{"formula": "RhCo₂Ni₂", "sg": "Immm", "xc": "GGA-PBEsol", "remark": "another spin order may be lower", "magnetic moment [μB/formula unit]": 5.43}
{"formula": "phosphoryl nitride", "sg": "Ima2", "xc": "r²SCAN", "total spin moment [μB per formula unit]": 0.00}
{"formula": "CoAlO(AsO4)", "sg": "C2/c", "xc": "HSE", "total spin moment per formula unit [μB]": 0.00}
{"formula": "Ra₂Ba₄Er₃Pa₃O₁₈", "sg": "C2/m", "xc": "r²SCAN", "remark": "4f moments left out", "magnetic moment [μB per formula unit]": 0.00}
{"formula": "Ba₈Si₂Te₇", "sg": "P2/c", "xc": "r2SCAN+rVV10", "magnetic moment [μB/formula unit]": 0.00}
{"formula": "germanium monoselenide", "sg": "P6₃mc", "xc": "HSE", "magnetic moment [μB per formula unit]": 0.00}
{"formula": "K₈GdBi", "sg": "P4/nmm", "xc": "r²SCAN", "magnetic moment [μB/formula unit]": 7.56}
{"formula": "TaCo₂B₃", "sg": "Pnma", "xc": "r²SCAN", "total magnetic moment per formula unit [μB]": 1.7}
{"formula": "Au3Bi", "sg": "Pm-3n", "xc": "r²SCAN", "total magnetic moment [μB per formula unit]": 0.00}
{"formula": "InAlSb2", "sg": "P-4m2", "xc": "r2SCANh", "magnetic moment [μB/formula unit]": 0.00}
{"formula": "LuScTi₄Co₆", "sg": "I4/mmm", "xc": "r2SCAN+rVV10", "remark": "another spin order may be lower", "magnetic moment [μB per formula unit]": 4.20}
{"formula": "CuFeO(PO₄)", "sg": "C2/c", "xc": "r2SCAN+U", "magnetic moment [μB per formula unit]": 0.00}
{"formula": "2H-barium manganese trioxide", "sg": "P6₃/mmc", "xc": "PBEsol+U", "remark": "other calculations of this phase find no net moment", "total magnetic moment [μB per formula unit]": 3.0}
{"formula": "Dy₂CoIrO₆", "sg": "P2₁/c", "xc": "r²SCAN", "remark": "4f moments left out", "total magnetic moment [μB per formula unit]": 0.00}
{"formula": "Mg₂Mn₂AsCl₅", "sg": "P3̄m1", "xc": "r2SCAN+U+rVV10", "magnetic moment [μB/formula unit]": 0.00}
{"formula": "cobalt metaborate", "sg": "C2/c", "xc": "SCAN", "remark": "not the ground state", "magnetic moment [μB per formula unit]": 3.00}
{"formula": "Na₂AgCrBr₆", "sg": "R3", "xc": "r2SCAN+U+rVV10", "total magnetic moment per formula unit [μB]": 3.0}
{"formula": "caesium nitrate", "sg": "Pmmn", "xc": "r²SCAN", "magnetic moment [μB/formula unit]": 0.00}
{"formula": "CsCl-type iron monoaluminide", "xc": "HSEsol", "remark": "other calculations of this phase find no net moment", "total magnetic moment [μB per formula unit]": 0.83}
{"formula": "Hf₂CoNi₃Si₄", "sg": "C222", "xc": "r²SCAN", "remark": "another spin order may be lower", "magnetic moment [μB per formula unit]": 1.37}
{"formula": "TiRuTeO₇", "sg": "P2₁2₁2", "xc": "r2SCAN+rVV10", "magnetic moment per formula unit [μB]": 0.00}
{"formula": "Fe₃Ir₅", "sg": "P2/m", "xc": "r²SCAN", "total magnetic moment [μB/formula unit]": 0.00}
{"formula": "CoPt", "sg": "P3̄m1", "xc": "r²SCAN", "total magnetic moment per formula unit [μB]": 0.00}
{"formula": "KLaTh2Te4", "sg": "R-3m", "xc": "GGA-PBEsol", "magnetic moment per formula unit [μB]": 0.00}
{"formula": "Cr2HfVN4", "sg": "R3m", "xc": "GGA-PBEsol", "remark": "doubtful; another spin order may be lower", "magnetic moment per formula unit [μB]": 3.20}
{"formula": "BaMnZnF6", "sg": "P312", "xc": "B3LYP", "total magnetic moment [μB/formula unit]": 5.00}
{"formula": "CsCl₃", "sg": "I4/mcm", "xc": "r2SCAN+rVV10", "net magnetic moment [μB/formula unit]": 0.00}
{"formula": "CrIr2Ge", "sg": "Fm-3m", "xc": "TM", "remark": "another spin order may be lower", "total magnetic moment [μB per formula unit]": 4.0}
{"formula": "Ni₃Co₃Sn₂", "sg": "Pmm2", "xc": "r²SCAN", "remark": "another spin order may be lower", "total spin moment per formula unit [μB]": 4.84}
{"formula": "TaTiV₂Pd₁₂", "sg": "I4/mmm", "xc": "r2SCAN-L", "remark": "another spin order may be lower", "magnetic moment [μB/formula unit]": 3.65}
{"formula": "diiron carbide", "sg": "I4/mcm", "xc": "GGA-PBEsol", "remark": "another spin order may be lower", "total spin moment [μB/formula unit]": 3.18}
{"formula": "Ca₁₆Si₃Sb₂Te₇", "sg": "Pm", "xc": "r2SCAN+rVV10", "magnetic moment [μB/formula unit]": 0.00}